According to r²SCAN, Sr6CuRu2O12 (strontium copper ruthenium oxide) (space group #12) has a hole effective mass along the b axis of 1.8 m₀ and an a-axis hole effective mass of 6.9 m₀.
At the r²SCAN level, Lu2(SO4)3 (space group #167) shows an effective mass of holes in the a–b plane of 10 m₀ and a c-axis hole effective mass of 12 m₀.
According to r²SCAN, chromium(III) carbodiimide (Cr2(CN2)3) (space group #167) has an effective mass of holes in the a–b plane of 3.6 m₀ and a c-axis hole effective mass of 0.47 m₀.
At the r2SCAN+U+rVV10 level, TiICl2 (space group #38) shows an a-axis hole effective mass of 1.2 m₀, a hole effective mass along the b axis of 13 m₀ and a c-axis hole effective mass of 23 m₀.